DFT results

Electrons in monoclinic GeAs in C2/m was studied in r2SCAN + spin-orbit coupling (remark: The undoped crystal's own electrons and holes change the coefficient by 10 μV/K or more up to 10¹⁹ per cm³ at 900 K, and the second set's often at heavier doping and lower temperature too. Those values hang on the gap, and on giving electrons and holes the same relaxation time. r2SCAN usually makes a gap too narrow. HSE06 gives these bands a gap of 0.93 eV), where its Seebeck coefficient at 600 K (doping 1e+18 per cm³) equals -573 μV/K, its Seebeck coefficient at 600 K (doping 1e+19 per cm³) equals -388 μV/K, its Seebeck coefficient at 600 K (doping 1e+20 per cm³) equals -227 μV/K and its Seebeck coefficient at 600 K (doping 1e+21 per cm³) equals -96 μV/K.